formula & symmetry & case & method & remark & result \\
\hline
CaCu$_{8}$As$_{4}$ & I4/m, tetragonal & - & r2SCAN meta-GGA & - & maximum ρλ over the transport axes 36.2 ×10⁻¹⁶ Ω m² \\
Rh2Pt3 & I4/mmm & - & r2SCAN meta-GGA & - & d$_{NN}$(Rh–Pt) 2.73 Å \\
AgBiZnO$_{4}$ & Imma, orthorhombic & - & HSE06 + SOC & - & ratio of c-axis electrical conductivity to relaxation time at 300 K without doping 0.0052 ×10¹⁸ per Ω m s; ratio of c-axis electrical conductivity to relaxation time at 600 K without doping 0.47 ×10¹⁸ per Ω m s; ratio of c-axis electrical conductivity to relaxation time at 900 K without doping 2.2 ×10¹⁸ per Ω m s \\
fluorite-type PrH$_{2}$(111)/TiO$_{2}$(101) (I4$_{1}$/amd) junction & - & - & r²SCAN+rVV10 & this method failed a lab check: work of separation & W$_{sep}$ 1.61 J/m² \\
Ni$_{0.5}$Mn$_{0.5}$MoO$_{4}$ & P2/c, monoclinic & disordered solid solution & HSE06 hybrid DFT & - & theoretical bandgap energy 2.37 eV \\
NiSb on top of InGaAs$_{2}$(001) & - & - & r²SCAN with HSE06 band edges & this method failed a lab check: a barrier's change between two contacts on one III–V crystal; this method failed a lab check: a barrier's change between two nitrides or other such compounds on Si or Ge & n-SBH -0.03 eV; p-SBH 0.55 eV \\
RuNi$_{3}$ & Pm$\bar{3}$m, cubic & - & WC & - & N(E) within ~0.2 eV of E$_{F}$ 1.779 states/eV per atom; Hill shear modulus 102.7 GPa; Young's modulus (Voigt–Reuss–Hill average) 271.6 GPa; elastic constant C$_{11}$ 337.1 GPa; elastic constant C$_{12}$ 214.4 GPa; elastic constant C$_{44}$ 145.0 GPa \\
Ba(AsF$_{6}$)$_{2}$ & P1, triclinic & - & r²SCAN+rVV10 & - & N$_{V}$ (300 K) 4.6e+21 cm⁻³; energy spacing of the two uppermost valence bands 0.00 eV \\
AgAuO$_{2}$ & C2/m, monoclinic & - & r²SCAN+rVV10 shifted to the HSE06 gap & - & theoretical absorption onset relative to the band gap 0.39 eV; energy at which direct absorption first reaches 10 per micrometre 1.63 eV; direct contribution to the absorption coefficient at 589 nm 14 per μm; photovoltaic efficiency limit of a 0.5 μm film from direct optical transitions 21.6 % \\
wurtsalt ZnZrN$_{2}$ & P3m1, trigonal & - & evGW0 & - & theoretical bandgap energy 3.30 eV \\
Sc$_{2}$Cu$_{4}$Zn$_{3}$ & C2/m, monoclinic & - & r2SCAN meta-GGA & - & lightness in the CIE L*a*b* color space 78; CIELAB red-green coordinate a* 4; CIELAB yellow-blue coordinate b* 15; metric chroma C*$_{ab}$ 16 \\
TaRu2Ni3Al4 & P4mm & - & DFT-LDA & - & theoretical bandgap energy 0.00 eV \\
Al$_{6}$P$_{2}$AsSb$_{3}$ & P3m1, trigonal & constrained to the Ga$_{6}$P$_{2}$AsSb$_{3}$ lattice & DFT (PBEsol) & - & lowest optical-branch frequency at the BZ center (negative for an imaginary mode) 34.75 1/cm \\
MgAg$_{2}$PbS$_{4}$ & P$\bar{4}$2m, tetragonal & - & r2SCAN meta-GGA & - & crystal density 4.849 g/cm3; mean nearest-neighbor separation 2.492 Å; cell length a 5.750 Å; c-axis lattice parameter 5.959 Å; mean Pb-site bond distance (CN = 4) 2.549 Å \\
LaZn$_{2}$GaAl & Imm2, orthorhombic & - & r2SCAN meta-GGA & - & volume 19.6 Å³/atom \\
AgAlSSe & I$\bar{4}$2d, tetragonal & disordered solid solution & r2SCAN meta-GGA & - & heat of mixing 5.8 meV per atom; solid-solution interaction parameter W 0.046 eV per shared site; crystal density 4.47 g/cm3; excess volume relative to Vegard's law -0.2 % \\